Compound	Symmetry	Case	Functional	Result	measured
Al2 Ir1 Mn2 Pt1 Ti2	#115	-	r2SCAN	energy above the hull (EAH) 28 meV per atom; E_coh per atom 5.21 eV/atom; N(EF) 0.38 per eV per atom; Sommerfeld parameter γ from the bare DOS at EF 7.12 mJ/(mol K²); crystallographic density Dx 9.55 g cm⁻³; DFT+SOC formation energy -0.730 eV/atom	-
chalcopyrite copper gallium diselenide (CuGaSe2)	-	P = 0.5 GPa	PET-OMAD-S (machine-learned potential)	minimum optical phonon frequency ω_min at the Γ point (imaginary modes negative) 58.87 cm⁻¹; average linear thermal expansion coefficient at 300 K 7.676 10⁻⁶/K; mean Gruneisen parameter ⟨γ⟩ (300 K) 0.868; heat capacity Cp at 300 K 95.04 J/(mol K); entropy at 298.15 K 146.96 J/(mol K)	CuGaSe2 (chalcopyrite, I-42d) at ambient pressure: linear thermal expansion coefficient 5 10⁻⁶/K (along c)